HSE06 gives Al$_{2}$GeN$_{4}$Zn (Pmn2$_{1}$) a conventional cell volume (Z = 2) of 173.8 Å³ and a volume per atom of 10.86 Å³.